DFT results

[PBEsol] SnPb₂MgSe₄ in C2/m: elastic Debye temperature = 225.9 K
[PBEsol] GaAgZr₂ in P4/mmm: elastic Debye temperature = 296.7 K
[HSE06] GaZn₂Nb in P4/mmm: elastic Debye temperature = 443.6 K
[PBEsol] AgWHf₂ in P4/mmm: elastic Debye temperature = 242.3 K
[r2SCAN] KAg2TlSe2 in P-3m1: elastic Debye temperature = 179.1 K
[PBEsol+D3] ordered Mg₀.₅Zn₀.₅Se in P3m1: elastic Debye temperature = 217.2 K
[r2SCAN] FeSc₄SeS₂ in P2/m: elastic Debye temperature = 452.6 K
[SOGGA] RbKNaP in P63mc: elastic Debye temperature = 219.9 K
[PBEsol] MoIr in P4/mmm: elastic Debye temperature = 466.8 K
[PBEsol] Cu₄PbBaO₆ in C2/m: elastic Debye temperature = 337.5 K
[PBEsol] HfSSe in Pnma: elastic Debye temperature = 267.5 K
[PBEsol] Na2BiSbSe4 in P2/m: elastic Debye temperature = 225.3 K
[MACE-MPA-0 (machine-learned potential)] CrWMo2Pt8 in I4/mmm: elastic Debye temperature = 300.1 K
[PBEsol] In₂AgNaS₄ in I4̄: elastic Debye temperature = 199.2 K
[PET-OMat-S (machine-learned potential)] Ba2CaMgN8 in C2: elastic Debye temperature = 280.6 K
[PBEsol] NiRu₅W₂ in Amm2: elastic Debye temperature = 485.2 K
[PBEsol] LaRhH6 in R-3m: elastic Debye temperature = 455.3 K
[PET-OMat-S (machine-learned potential)] AlIn₂SbAs₂ in Imm2: elastic Debye temperature = 245.2 K